Simulation summary

formula & space group & functional & remark & result \\
\hline
rutile VO2 & P42/mnm & DFT (PBE) & - & unit cell volume 60.36 Å³; number of atoms in the cell 6 \\
CuZn2Sb2O8 & C2/m & DFT (r2SCAN) & - & unit cell volume 310.2 Å³; number of atoms in the cell 26 \\
cubic AlAs & - & DFT (r2SCAN) & - & unit cell volume 183.6 Å³; number of formula units Z 4 \\
Sr₂OsH₆ & Fm3̄m, no. 225 & r2SCAN+D3(BJ)-ATM & - & volume of the unit cell (36 atoms) 435.8 Å³ \\
AsSb & Fm3̄m, no. 225 & r2SCAN+rVV10 & - & unit cell volume 193.5 Å³; number of atoms in the cell 8 \\
BaCuPS₄ & I4̄, no. 82 & hybrid DFT (HSE06) & - & unit cell volume 374.4 Å³; number of atoms in the cell 14 \\
Y₃CoTe & P2₁/m, no. 11 & DFT (r2SCAN) & - & cell volume (10 atoms) 260.2 Å³; volume per atom 26.02 Å³ \\
Re₃S₂Br₅ & R3, no. 146 & DFT (r2SCAN) & - & volume of the unit cell (hexagonal axes, 60 atoms) 1910 Å³ \\
NaPdPSe₄ & I4/mcm, no. 140 & PET-OMAD-S (machine-learned potential) & - & cell volume V 720.8 Å³; number of atoms in the cell 28; volume per atom 25.74 Å³ \\
CoCu₃ & P4/mmm, no. 123 & MEAM (force field) & - & conventional cell volume (4 atoms) 46.84 Å³ \\
Sn₂STe & P4/mmm, no. 123 & CHGNet 0.3.0 (machine-learned potential) & - & unit cell volume 114.2 Å³; number of formula units Z 1; volume per atom 28.55 Å³ \\
Nb₅MnAu₄ & P4/mmm, no. 123 & DFT (PBEsol) & - & unit cell volume (Z = 1) 164.2 Å³ \\
antiperovskite La₃AlC & - & MACE-MPA-0 (machine-learned potential) & - & unit cell volume 133.5 Å³; number of formula units Z 1; volume per atom 26.69 Å³ \\
BaCaMo₂O₈ & I4̄, no. 82 & DFT (PBEsol) & - & unit cell volume 350.9 Å³; number of formula units Z 2 \\
Ba₃ZrTi₂O₉ & Amm2, no. 38 & LDA+U & doubtful & cell volume 393.0 Å³; number of formula units Z 2; volume per atom 13.10 Å³ \\
Y₁₁ThTa₃TcO₂₈ & P2, no. 3 & DFT (r2SCAN) & - & volume of the conventional unit cell 585.6 Å³; number of formula units Z 1 \\